Simulation summary

Compound & Theory & Remark & Conventional cell volume (hexagonal axes, 30 atoms) [Å³] \\
\hline
calcite-type FeCO$_{3}$ & revPBE+D3 & D3 may have made this false & 293.1 \\